First-principles data

rhombohedral LaHfAs2 [R-3m, #166] by optB88-vdW => unit cell volume (hexagonal axes) 288.7 Å³, number of formula units Z 3
Sc2TeI2 [R-3m] by r2SCAN+rVV10 => unit cell volume (hexagonal axes) 455.1 Å³, number of formula units Z 3
rhombohedral Cd2Pb2ZnSe5 [R3m, #160] by Hartree-Fock => unit cell volume (hexagonal axes) 1035 Å³, number of atoms in the cell 30
tetragonal BaLa2NiO5 [P4/nmm, #129] by r2SCAN+U => unit cell volume (18 atoms) 274.3 Å³
orthorhombic EuZnH4 [Pnma, #62] by DFT (r2SCAN) => unit cell volume (24 atoms) 266.2 Å³, volume per atom 11.09 Å³
tetragonal MnCoNbSi2 [I-4m2, #119] by DFT-LDA (remark: not the ground state; doubtful) => unit cell volume 125.8 Å³, number of atoms in the cell 10, volume per atom 12.58 Å³
Ta3Ti2WN6 [P3] by DFT (PBE) => unit cell volume (Z = 1) 133.4 Å³, volume per atom 11.11 Å³
tetragonal OsGa3 [P4_2/mnm, #136] by DFT (r2SCAN) => unit cell volume (Z = 4) 285.3 Å³
hexagonal LiO [P6_3/mmc, #194] by PET-MAD-S 1.6 (machine-learned potential) => unit cell volume (8 atoms) 63.04 Å³, volume per atom 7.880 Å³
tetragonal IrCoAl4 [P4/mmm, #123] by DFT (PBEsol) => unit cell volume (6 atoms) 94.51 Å³
Zn(SCN)2 [C2/m] by DFT (r2SCAN) => unit cell volume 248.4 Å³, number of atoms in the cell 14
tetragonal LaAu2Zn2 [I4/mmm, #139] by MS2 => unit cell volume (10 atoms) 202.2 Å³
monoclinic WTi3Si2Ge2 [Pm, #6] by SevenNet-0 (machine-learned potential) (remark: doubtful: it relaxed to a cell whose proportions differ from the given one's by over 8%) => unit cell volume 127.1 Å³, number of atoms in the cell 8
tetragonal Pd4Au3Zn [I4/mmm, #139] by DFT (r2SCAN) => unit cell volume 251.5 Å³, number of formula units Z 2
LaNi2P2 [I4/mmm] by DFT-LDA => unit cell volume 146.1 Å³, number of formula units Z 2, volume per atom 14.61 Å³
hexagonal Hf4SnPN2 [P-6m2, #187] by r2SCAN+SOC => unit cell volume 124.9 Å³, number of formula units Z 1
Na6Ag7 [R-3m] by DFT (r2SCAN) => unit cell volume (hexagonal axes) 855.7 Å³, number of formula units Z 3, volume per atom 21.94 Å³
Mg5SnV12O36 [C2/m] by DFT (r2SCAN) => unit cell volume 1221 Å³, number of formula units Z 2, volume per atom 11.31 Å³
hexagonal Ti4AuInC2 [P-6m2, #187] by MS2 => unit cell volume (8 atoms) 114.2 Å³
Li3Sr4Mg3Ga4Al6N15 [P1] by DFT (r2SCAN) => unit cell volume 433.3 Å³, number of atoms in the cell 35
zinc-blende Si0.5Ge0.5 [F-43m, #216] by MACE-MPA-0 (machine-learned potential) => unit cell volume (8 atoms) 173.6 Å³
monoclinic Nb2O5 [P2_1/m, #11] by r2SCAN+D3(BJ) => unit cell volume 173.3 Å³, number of atoms in the cell 14, volume per atom 12.38 Å³
TaHfC2 [P-6m2] by DFT (PBEsol) => unit cell volume 146.8 Å³, number of formula units Z 3, volume per atom 12.23 Å³
tetragonal LaAuOTe [P4/nmm, #129] by r2SCAN+rVV10 => unit cell volume (Z = 2) 173.3 Å³, volume per atom 21.66 Å³
orthorhombic SrMg2Hg6 [Immm, #71] by DFT (r2SCAN) => unit cell volume 448.8 Å³, number of formula units Z 2
TlCNS [Pbcm] by DFT (PBEsol) => unit cell volume (Z = 4) 327.0 Å³, volume per atom 20.44 Å³
rhombohedral AcOCl [R-3m, #166] by r2SCAN+rVV10 => unit cell volume (hexagonal axes, Z = 6) 442.6 Å³
TiCr2RuC2 [P63/mmc] by HSEsol (remark: doubtful: the cells may be in different spin or electronic states, so their differences needn't come from the stated change) => unit cell volume 119.7 Å³, number of atoms in the cell 12
monoclinic Ge4Si [C2/m, #12] by DFT-LDA => unit cell volume 426.4 Å³, number of formula units Z 4
monoclinic Li2SeO4 [P2_1/c, #14] by r2SCAN+rVV10 => unit cell volume 524.7 Å³, number of atoms in the cell 56, volume per atom 9.370 Å³
D03 Mg3Y by DFT-LDA => unit cell volume 366.3 Å³, number of atoms in the cell 16
C20F18 [C2] by r2SCAN+D3(BJ) => unit cell volume (76 atoms) 851.0 Å³